Calculated properties

formula; symmetry; case; theory; remark; result
tin(II) methylphosphonate; #14; -; r2SCAN+rVV10; -; "electron m* at 2° relative to the a axis 0.76 mₑ; m_e* (2° from c*) 0.88 mₑ; m_e*[010] 1.5 mₑ"
BiInS3; Pnma; V on In's site; r2SCAN+rVV10 with HSE06 band edges; -; "number of singly occupied orbitals in the +2 charge state 0.00; number of singly occupied orbitals in the +1 charge state 1; number of singly occupied orbitals in the 0 charge state 2; number of singly occupied orbitals in the -1 charge state 3"
TiBaN2; #129; valence-band holes; HSE06+SOC; -; "thermoelectric power at 300 K and a carrier density of 1e+18 cm⁻³ 667 μV K⁻¹; thermoelectric power at 300 K and a carrier density of 1e+19 cm⁻³ 468 μV K⁻¹; thermoelectric power at 300 K and a carrier density of 1e+20 cm⁻³ 270 μV K⁻¹; thermoelectric power at 300 K and a carrier density of 1e+21 cm⁻³ 83 μV K⁻¹"
C12H17N3O7; #2; -; r2SCAN+rVV10; -; "average Bader charge of C 0.52 e; average Bader charge of H 0.32 e; average Bader charge of O -1.25 e; average Bader charge of N -0.98 e"
CoAgF5; #15; -; HSE; -; "largest absolute integrated magnetization in any Co atomic sphere 3.15 Bohr magnetons; largest absolute integrated magnetization in any Ag atomic sphere 0.62 Bohr magnetons"
HfEr2S5; #62; F_S, defect on 8d at 0.1, 0.04, 0.66, under the growth conditions where it forms most easily; r2SCAN with HSE06 band edges; -; E_form (E_F at midgap) 0.15 eV
CuZn(110)/rhombohedral perovskite-structured LaAlO3(10−14) stack; -; -; r2SCAN+rVV10 with HSE06 band edges; -; φ_Bn 1.62 eV
Sn4AuNi; #123; -; r²SCAN; metallic, and in good metals electrons carry most of the heat; "electronic part of the thermal conductivity at 300 K derived from the electrical resistivity via the W–F law 52 W/(m·K); ratio of bulk to shear moduli (K/G) 5.44; longitudinal elastic wave velocity (v_l) 3.38 km/s; speed of sound (transverse waves) 1.30 km/s; mean acoustic wave velocity 1.47 km/s; θ_D 155 K; minimal lattice thermal conductivity (k_min) 0.41 W/(m·K)"